Computed values

compound & space group & method & remark & energy relative to the composition-weighted average of TaPt$_{2}$S$_{3}$Se$_{3}$ and TaPt$_{2}$S$_{3}$Te$_{3}$ in their Cm forms [meV per atom] \\
\hline
TaPt$_{2}$S$_{3}$TeSe$_{2}$ & #8 & rev-vdW-DF2 & doubtful: it includes the strain energy of another functional's geometry & -25.63 \\